Computed values

According to r2SCAN with HSE06 band edges, the Ga self-interstitial in tetragonal AgGaS2 (remark: further charges may be stable) has a number of unpaired spins in charge state +3 of 0.00, a number of unpaired spins in charge state +2 of 1 and a number of unpaired spins in charge state +1 of 0.00.